When FeSrLiF₆ in P2₁/c is calculated with r2SCAN+U, the bulk over shear modulus is 2.01, the longitudinal sound speed is 5.06 km/s, the transverse sound speed is 2.77 km/s, the mean sound speed is 3.09 km/s, the Debye temperature is 390 K and the minimum lattice thermal conductivity is 1.1 W/(m K).
When C₅H₆N₂O₂S in P1̄ is calculated with r2SCAN+rVV10, the bulk over shear modulus is 2.86, the longitudinal sound speed is 3.54 km/s, the transverse sound speed is 1.73 km/s, the mean sound speed is 1.94 km/s, the Debye temperature is 272 K and the minimum lattice thermal conductivity is 0.86 W/(m K).
We ran r2SCAN+rVV10 on InBiSe₃ in Pnma and found that its bulk over shear modulus is 2.30, its longitudinal sound speed is 2.87 km/s, its transverse sound speed is 1.51 km/s, its mean sound speed is 1.69 km/s, its Debye temperature is 167 K and its minimum lattice thermal conductivity is 0.36 W/(m K).
When Nb6SbTe in Pm-3 is calculated with r2SCAN meta-GGA (remark: metallic, and in good metals electrons carry most of the heat), the bulk over shear modulus is 1.96, the longitudinal sound speed is 5.77 km/s, the transverse sound speed is 3.18 km/s, the mean sound speed is 3.54 km/s, the Debye temperature is 400 K and the minimum lattice thermal conductivity is 0.97 W/(m K).
When In₃Mg₄ in P6₃/m is calculated with r2SCAN meta-GGA (remark: metallic, and in good metals electrons carry most of the heat), the bulk over shear modulus is 4.57, the longitudinal sound speed is 3.54 km/s, the transverse sound speed is 1.46 km/s, the mean sound speed is 1.65 km/s, the Debye temperature is 173 K and the minimum lattice thermal conductivity is 0.44 W/(m K).
We ran r2SCAN meta-GGA on NiZr₂Ge in P2₁/m (remark: metallic, and in good metals electrons carry most of the heat) and found that its bulk over shear modulus is 2.11, its longitudinal sound speed is 5.60 km/s, its transverse sound speed is 3.02 km/s, its mean sound speed is 3.37 km/s, its Debye temperature is 384 K and its minimum lattice thermal conductivity is 0.95 W/(m K).
When B1 calcium polonide is calculated with r2SCAN+rVV10, the bulk over shear modulus is 1.54, the longitudinal sound speed is 3.38 km/s, the transverse sound speed is 1.99 km/s, the mean sound speed is 2.21 km/s, the Debye temperature is 202 K and the minimum lattice thermal conductivity is 0.39 W/(m K).
When AgMg₂Sc in I4/mmm is calculated with r2SCAN meta-GGA (remark: metallic, and in good metals electrons carry most of the heat), the bulk over shear modulus is 2.01, the longitudinal sound speed is 4.93 km/s, the transverse sound speed is 2.70 km/s, the mean sound speed is 3.01 km/s, the Debye temperature is 326 K and the minimum lattice thermal conductivity is 0.76 W/(m K).